Formula	Space group	Theory	Result
Lu2CaO4	Fd-3m, no. 227	CAM-B3LYP	unit-cell volume (Z = 8) 848.7 Å³
TiNb2Si6	C222	r²SCAN	unit-cell volume (18 atoms) 258.8 Å³; volume per atom 14.38 Å³
MgNi	Pm-3m	GGA-PBE	unit-cell volume 28.31 Å³; number of atoms in the cell 2
InAlSc8N10	P-1, no. 2	GGA-PBE	unit-cell volume (20 atoms) 228.2 Å³; volume per atom 11.41 Å³
CS2 (carbon disulfide)	P4_2/mnm, no. 136	DFT-LDA	unit-cell volume 137.2 Å³; number of formula units Z 2
V9Fe3Ga4	P-43m	r²SCAN	unit-cell volume 210.6 Å³; number of atoms in the cell 16
KCsBr2	R-3m, no. 166	BLYP+D3	unit-cell volume (hexagonal axes, 12 atoms) 544.8 Å³
Sc2GeTe	P6_3/mmc, no. 194	GGA-PBEsol	unit-cell volume (Z = 2) 179.4 Å³
beta-NaFeO2-type lithium indium diselenide	-	PBE+rVV10L	unit-cell volume 425.1 Å³; number of formula units Z 4
Y4Sb3	I-43d	r²SCAN	unit-cell volume (28 atoms) 785.4 Å³
MoNbC2	P-6m2, no. 187	r²SCAN	unit-cell volume 43.72 Å³; number of atoms in the cell 4; volume per atom 10.93 Å³
ZnEu2BaO5	Pnma, no. 62	r²SCAN	unit-cell volume (Z = 4) 520.9 Å³